Simulation summary

At the HSE06+D3 level, InCl2I in No. 12 shows a lowest q = 0 optical phonon frequency ν_opt (minus sign if imaginary) of 15.99 1/cm.
According to r²SCAN, Fr6BaF8 in No. 225 has a hull distance of 32 meV/atom, a mass density of 5.84 g cm⁻³ and a heat of formation with spin-orbit effects included of -3.015 eV atom⁻¹.
At the r2SCAN+U level, NiGa2CrO6 in C2/c shows a V/N of 10.5 Å³ per atom.
At the r²SCAN level, CaMgSi2 in No. 62 shows a R(450 nm) of 44 %, a R(550 nm) of 40 %, a R(633 nm) of 40 % and a R(650 nm) of 40 %.
At the r²SCAN level, K2NaGa3F12 in No. 166 shows an energy offset between the first and second valence bands of 0.00 eV.
According to r2SCAN + SOC, Sc3Co6Si2 in No. 229 has an orbital moment per Sc atom (M ∥ a) of -0.006 μ_B and an orbital moment per Co atom (M ∥ a) of 0.057 μ_B.
At the r²SCAN level, Cu2ScO4 in No. 88 shows a √⟨u²⟩ per Cartesian component for Cu at 0 K of 0.037 Å, a √⟨u²⟩ per Cartesian component for Sc at 0 K of 0.042 Å and a √⟨u²⟩ per Cartesian component for O at 0 K of 0.053 Å.
According to PBEsol, Ca3Ag2Zn in P4/mmm has a V/N of 24.0 Å³ per atom.
At the r²SCAN level, V6CoGa in No. 200 shows a d_NN(V–V) of 2.27 Å, a minimum vanadium–cobalt bond distance d_min of 2.60 Å and a minimum vanadium–gallium bond distance d_min of 2.63 Å.
At the r2SCAN+rVV10 level, a self-trapped electron polaron in cubic cesium potassium antimonide (remark: no self-trapped carrier was found) shows a trapping energy E_trap of 0.00 eV.
According to r²SCAN, LaPuCd2As2O2 in No. 99 has an energy offset ΔE to the next same-spin valence band of 0.68 eV.
According to HSE06, Be on B's site next to a vacancy of B in cubic BAs in F-43m has a binding energy for Be_B¹⁻ + V_B⁰ + h⁺ -> (Be_B-V_B)⁰ (isolated defects minus complex) of 0.64 eV, a binding energy for Be_B¹⁻ + V_B⁰ -> (Be_B-V_B)¹⁻ (isolated defects minus complex) of 0.21 eV, a binding energy for Be_B¹⁻ + V_B¹⁻ -> (Be_B-V_B)²⁻ (isolated defects minus complex) of -0.08 eV and a binding energy for Be_B¹⁻ + V_B²⁻ -> (Be_B-V_B)³⁻ (isolated defects minus complex) of -0.50 eV.